Computed values

[r2SCAN+U] Li2FeF5 (space group C2/c, no. 15), neutral F-site vacancy, Wyckoff position 8f (0.08, 0.32, 0.45), in the F-rich limit: net moment change = 1 μ_B